{"compound": "monoclinic OsSbS", "space_group": "P21/c", "method": "a search for surface states (r2SCAN)", "remark": "may differ on a face or cut of like energy", "calculated intrusion of empty surface bands into the bulk gap [eV]": 0.75, "calculated extension of filled surface states into the gap from the valence band edge [eV]": 0.29, "calculated portion of the bandgap spanned by surface states [eV]": 1.04}
{"compound": "monoclinic ordered GeTe0.75Se0.25", "space_group": "P2/c", "method": "a search for surface states (r2SCAN+rVV10)", "remark": "may differ on a face or cut of like energy; the crystal distorts in a learned potential; a narrow gap among heavy atoms, without spin-orbit coupling", "calculated intrusion of empty surface bands into the bulk gap [eV]": 0.00, "calculated extension of filled surface states into the gap from the valence band edge [eV]": 0.00, "calculated portion of the bandgap spanned by surface states [eV]": 0.00}